Calculated properties

Compound, Space group, Case, Theory, Result
HfS6TiV, P312, -, PBEsol+DMFT, electronic specific heat coefficient 37.404 mJ/(mol K²)
CoPt7, I4/mmm, +1.6% biaxial strain in the (001) plane, PBEsol+DMFT, electronic specific heat coefficient 120.40 mJ/(mol K²)
AsRhSc, P-62m, -, r2SCAN meta-GGA, energy above the hull (EAH) 0.0 meV/atom; E_coh 5.32 eV/atom; total DOS at the Fermi energy 0.66 per eV per atom; unrenormalized Sommerfeld coefficient γ0 4.68 mJ/(mol K²); ρ 7.55 g/cm³
MnRh3, Cmmm, -, r2SCAN meta-GGA, energy above the hull (EAH) 2 meV/atom; E_coh 5.11 eV/atom; total DOS at the Fermi energy 1.03 per eV per atom; unrenormalized Sommerfeld coefficient γ0 9.68 mJ/(mol K²); ρ 10.98 g/cm³